Computed values

When cubic VPtGa (F-43m) is calculated with DFT-r2SCAN, the unit cell volume is 199.8 Å³ and the number of atoms in the cell is 12. When Sm3Ir (Pnma) is calculated with DFT-r2SCAN, the unit cell volume (16 atoms) is 456.3 Å³. We ran PET-MAD-S 1.6+D3(BJ) (machine-learned potential) on NaHgSbS4 (I-4) and found that its unit cell volume is 398.2 Å³, its number of atoms in the cell is 14 and its volume per atom is 28.44 Å³. We ran r²SCAN+D3(BJ)-ATM on BaZnBO3F (P-6) and found that its unit cell volume is 94.53 Å³ and its number of formula units Z is 1. We ran rSCAN on tetragonal hafnium(IV) oxide (HfO$_2$) (P4$_2$/nmc) and found that its unit cell volume (Z = 2) is 65.34 Å³. When hexagonal TiIrGe (P-6m2) is calculated with r²SCAN+SOC, the unit cell volume (Z = 1) is 44.88 Å³. We ran DFT-PBEsol on tetragonal CuAsO$_4$ (I-4) and found that its unit cell volume (Z = 2) is 154.5 Å³. When RbK₄CuSb₂ (R-3m) is calculated with DFT-HSE06, the unit cell volume (hexagonal axes, Z = 3) is 889.4 Å³. We ran r²SCAN+rVV10 on triclinic C$_{11}$H$_{17}$N$_5$S$_2$ (P-1) and found that its unit cell volume is 661.5 Å³ and its number of formula units Z is 2. When cubic PtSbAs (P2$_1$3) is calculated with DFT (LDA), the unit cell volume is 235.7 Å³ and the number of formula units Z is 4. We ran DFT-PBEsol on rhombohedral Mg$_6$WSO$_{12}$ (R-3) and found that its unit cell volume (hexagonal axes) is 608.5 Å³ and its number of formula units Z is 3. When monoclinic ZrSnSe$_4$ (C2/m) is calculated with DFT (LDA), the unit cell volume (12 atoms) is 293.8 Å³.